{"formula": "chalcopyrite ZnSiP2", "sg": "I-42d", "xc": "r2SCAN", "cell volume V (16 atoms) [Å³]": 302.7}
{"formula": "MnPd4CuGa2", "sg": "P4/mmm", "xc": "PET-OMat-S (machine-learned potential)", "unit cell volume (Z = 1) [Å³]": 115.9}
{"formula": "tetragonal Si2BP", "sg": "#122", "xc": "r2SCAN", "unit cell volume (Z = 4) [Å³]": 243.2}
{"formula": "monoclinic NiCu6Al7", "sg": "#10", "xc": "MACE-MPA-0 (machine-learned potential)", "remark": "doubtful: it relaxed to a cell whose proportions differ from the given one's by over 8%", "volume of the conventional unit cell [Å³]": 183.1, "number of formula units Z": 1}
{"formula": "double perovskite Ca2GaTaO6", "xc": "r2SCAN", "unit cell volume [Å³]": 229.2, "number of atoms in the cell": 20, "volume per atom [Å³]": 11.46}
{"formula": "cubic Sc2AgIn", "sg": "#225", "xc": "r2SCAN", "unit cell volume (16 atoms) [Å³]": 340.5}
{"formula": "trigonal MnN2O2", "sg": "#164", "xc": "r2SCAN+rVV10", "conventional cell volume (5 atoms) [Å³]": 60.03, "volume per atom [Å³]": 12.01}
{"formula": "cubic LiSiB", "sg": "#216", "xc": "r2SCAN+rVV10", "cell volume [Å³]": 124.0, "number of atoms in the cell": 12, "volume per atom [Å³]": 10.33}
{"formula": "monoclinic TiSn3S4Se4", "sg": "#8", "xc": "r2SCAN", "volume of the conventional unit cell (Z = 2) [Å³]": 593.7}
{"formula": "Na2NbCl2Br4", "sg": "C2/m", "xc": "SevenNet-0 (machine-learned potential)", "conventional cell volume [Å³]": 567.6, "number of formula units Z": 2}
{"formula": "orthorhombic SrCa3Ir2Ag2N2", "sg": "#69", "xc": "r2SCAN+SOC", "cell volume V [Å³]": 801.1, "number of atoms in the cell": 40, "volume per atom [Å³]": 20.03}
{"formula": "CaTaO3", "sg": "Pm-3m", "xc": "MACE-MPA-0 (machine-learned potential)", "conventional cell volume (Z = 1) [Å³]": 64.98}
{"formula": "trigonal InAl3PAs3", "sg": "#156", "xc": "GFN1-xTB (tight binding)", "volume of the conventional unit cell (8 atoms) [Å³]": 180.9}
{"formula": "CaZrRh2In10", "sg": "Pmmm", "xc": "optB88-vdW", "unit cell volume [Å³]": 325.2, "number of atoms in the cell": 14, "volume per atom [Å³]": 23.23}
{"formula": "monoclinic TaSn3S8", "sg": "#12", "xc": "r2SCAN+D3(BJ)", "unit cell volume [Å³]": 540.7, "number of formula units Z": 2}
{"formula": "hexagonal Sc6MgHf2", "sg": "#187", "xc": "r2SCAN", "unit cell volume [Å³]": 218.2, "number of formula units Z": 1, "volume per atom [Å³]": 24.24}